Computed values

monoclinic Hf4O7(CO3) in No. 4; r2SCAN; total magnetic moment 0.00 μB/formula unit
hexagonal Y2Co3Si in No. 194; r2SCAN; total magnetic moment 3.52 μB/formula unit
tetragonal Li2Zn2Ga2AsP3 in No. 115; HSE06; total magnetic moment 0.00 μB/formula unit
rhombohedral LuAgZnS3 in No. 160; r2SCAN; total magnetic moment 0.00 μB/formula unit
cubic K3MoBr6 in No. 225; r2SCAN (remark: another spin order may be lower); total magnetic moment 3.0 μB/formula unit
MnPt2Se6 in C2/m; r2SCAN (remark: the magnetic order is undecided); total magnetic moment 3.39 μB/formula unit
trigonal Ba2Fe2Al2H13 in No. 156; r2SCAN (remark: the magnetic order is undecided); total magnetic moment 1.00 μB/formula unit
monoclinic KGeI3 in No. 4; r2SCAN+rVV10; total magnetic moment 0.00 μB/formula unit
tetragonal CoIrPt8 in No. 83; OFR2 (remark: another spin order may be lower); total magnetic moment 3.31 μB/formula unit
HfV3O8 in Immm; BLYP (remark: another spin order may be lower); total magnetic moment 3.00 μB/formula unit
rhombohedral Sm(HCO2)3 in No. 160; r2SCAN+rVV10 (remark: 4f moments left out); total magnetic moment 0.00 μB/formula unit
hexagonal Hf4Al4C5 in No. 187; r2SCAN; total magnetic moment 0.00 μB/formula unit
orthorhombic YScMn3FeGe4 in No. 25; r2SCAN; total magnetic moment 5.66 μB/formula unit
Li2MoF6 in P312; rSCAN (remark: another spin order may be lower); total magnetic moment 2.00 μB/formula unit
monoclinic FePaOsO6 in No. 15; r2SCAN+U; total magnetic moment 1.00 μB/formula unit
Cu3Au-type PtNi3; rev-vdW-DF2; total magnetic moment 2.36 μB/formula unit
hexagonal Ba3AgHgSb3 in No. 174; r2SCAN; total magnetic moment 0.00 μB/formula unit
orthorhombic Ba3ZrO5 in No. 71; r2SCAN; total magnetic moment 0.00 μB/formula unit
MnNi2 in I41/amd; r2SCAN (remark: the magnetic order is undecided); total magnetic moment 4.88 μB/formula unit
orthorhombic Co4AlIn2Ge in No. 47; LDA (remark: another spin order may be lower); total magnetic moment 1.65 μB/formula unit
tetragonal Sr2AlWO6 in No. 139; r2SCAN+U; total magnetic moment 0.00 μB/formula unit
monoclinic Ti5TaC5O in No. 12; r2SCAN; total magnetic moment 0.00 μB/formula unit
monoclinic Co3Pt7 in No. 12; r2SCAN; total magnetic moment 8.75 μB/formula unit
BiMgCdAlTe2 in R3m; r2SCAN+rVV10; total magnetic moment 0.00 μB/formula unit
rhombohedral Y2BiAs in No. 166; r2SCAN; total magnetic moment 0.00 μB/formula unit
TiVO4 in C2/m; r2SCAN+U (remark: the magnetic order is undecided); total magnetic moment 1.00 μB/formula unit
monoclinic LiVOF3 in No. 4; r2SCAN+U (remark: the magnetic order is undecided); total magnetic moment 1.00 μB/formula unit
Y2MgCo5Ni4 in Cm; r2SCAN; total magnetic moment 8.55 μB/formula unit
monoclinic MoInOCl4 in No. 5; HSE06 (remark: another spin order may be lower); total magnetic moment 1.00 μB/formula unit
orthorhombic Ti3SbN in No. 63; r2SCAN; total magnetic moment 0.00 μB/formula unit
ZrAs2 in Pnma; r2SCAN; total magnetic moment 0.00 μB/formula unit
tetragonal VCo4Ga3 in No. 139; r2SCAN; total magnetic moment 0.00 μB/formula unit